the RPA on formation and cohesion (on r2SCAN's orbitals) gives AgPt2 [P-3m1] an atomisation energy per atom within the random phase approximation (RPA) of 4.60 eV per atom and a compound formation energy from RPA total energies of 0.033 eV per atom.
r2SCAN+rVV10 gives K3AcNp2Se6 [C2/m] a density of states effective mass for electrons of 0.72 m0, a Nc at 300 K of 1.5e+19 per cm³, an energy offset of the next same-spin conduction band of 0.14 eV, an energy distance to the bottom of the conduction band of opposite spin of 0.32 eV, an effective hole mass of 1.9 m0 and a hole DOS effective mass of 1.1 m0.
DFT (r2SCAN) gives AlH4Th2 [I4/mcm] an average volume of thorium atoms by Bader partitioning of 22.0 Å³, an average volume of aluminum atoms by Bader partitioning of 24.7 Å³ and an average volume of hydrogen atoms by Bader partitioning of 6.6 Å³.
r2SCAN+rVV10 gives GaGeSbSe4 [R3m] a volume per atom of 24.2 A^3/atom.
hybrid DFT (HSE06) gives lithium polonide (Li2Po) [Fm-3m] a calculated direct band gap of 2.69 eV, a calculated Eg (with SOC) of 1.88 eV and a calculated lowest direct energy gap with spin–orbit effects of 1.88 eV.
DFT (r2SCAN) gives LaOSe [Cmce] (at 600 K) a phonon thermal conductivity along the a axis of 0.87 W m-1 K-1, a LTC along the b-axis of 1.8 W m-1 K-1 and a phonon thermal conductivity parallel to c of 1.7 W m-1 K-1.
DFT (r2SCAN) predicts that Ti5Si3(0001)/Si(111) interface with S substituted for Si (1.95×10¹⁴ per cm²) (remark: another sort of site lies lower; a lone dopant may differ; an idealized interface; this method failed its lab check) has an n-type Schottky barrier ΦBn of 0.46 eV and a p-type Schottky barrier height of 0.32 eV.
DFT (r2SCAN) gives BaMg8Zn4 [I4/mmm] (remark: metallic, and in good metals electrons carry most of the heat) a ratio of bulk to shear moduli (K/G) of 1.45, a longitudinal wave speed cL of 4.86 km/s, a shear sound velocity of 2.91 km/s, an average acoustic velocity of 3.22 km/s, a Debye temperature θD of 346 K and a minimum lattice contribution to the thermal conductivity of 0.77 W m-1 K-1.
DFT (r2SCAN) predicts that LiO2 [Pbca] has a ΔHf of -0.93 eV per atom.
BEEF-vdW gives alpha-CoI2 [P-3m1] (remark: in its own antiferromagnetic order) a net magnetic moment μ of 0.00 μB/atom.
r2SCAN+rVV10 with HSE06 band edges predicts that the TiO2(001) (brookite structure)–Ru(0001) interface has an n-SBH of 0.82 eV. Measurements on Ru on TiO2 find a Schottky barrier for electrons of 0.6 eV (in air, 400 A thick Ru film; falls to zero in hydrogen).
r2SCAN+rVV10 shifted to the HSE06 gap predicts that Ba2GeHLi [P21/m] has a long-wavelength refractive index of 3.69, an electronic dielectric constant of 13.6, an optical constant n at 589 nm of 3.54, a birefringence in the long-wavelength limit of 0.576, an optical birefringence at 589 nm of 0.635 and a direct-transition absorption onset at α = 1 × 10⁴ cm⁻¹ of 0.85 eV.
DFT (r2SCAN) gives Cu4Mg3Sc2 [P-3m1] a colour parameter L* of 78, an a* of 4, a b* of 9 and a CIELAB chroma C* of 9.
PET-OMAD-S (machine-learned potential) predicts that NiCu2Al [P4/mmm] has a c44 of 94.54 GPa and a ν (Hill average) of 0.315.
DFT (r2SCAN) predicts that Al3As9Be3Dy4 [P-3m1] has a volume per atom of 21.9 A^3/atom.
r2SCAN+U gives Rb3MnF7 [P4/mbm] (remark: has imaginary modes) a frequency of the most unstable phonon mode of -24 cm-1, a largest phonon frequency in the Brillouin zone of 678 cm-1 and a highest LO phonon frequency at Γ of 670 cm-1.